First-principles data

Compound & Space group & Method & Remark & Result \\
\hline
LiBiSeI2 & P3m1 & r2SCAN+D4 & - & volume of the conventional unit cell (Z = 1) 169.8 Å³ \\
tetragonal Au$_2$VNb$_2$ & I4/mmm & MS-PBEl & - & volume of the unit cell (10 atoms) 165.8 Å³ \\
monoclinic AgNa$_5$Ge$_2$S$_7$ & C2/c & DFT (r2SCAN) & - & unit cell volume 1347 Å³; number of formula units Z 4; volume per atom 22.45 Å³ \\
Lu7Zr8N16 & R-3m & DFT-PBEsol & - & volume of the conventional unit cell (hexagonal axes, Z = 3) 1149 Å³ \\
monoclinic Fe$_2$MgO$_3$ & C2/m & DFT-PBEsol & not the ground state & conventional cell volume 112.9 Å³; number of formula units Z 2 \\
orthorhombic Ta$_2$O$_5$ & Cmmm & SevenNet-l3i5 (machine-learned potential) & - & unit cell volume 198.1 Å³; number of atoms in the cell 14 \\
AlSbO4 & Cmm2 & DFT (r2SCAN) & - & volume of the unit cell (96 atoms) 981.1 Å³ \\
rhombohedral ThHoSe$_2$ & R-3m & DFT (r2SCAN) & - & unit cell volume (hexagonal axes, 12 atoms) 296.6 Å³ \\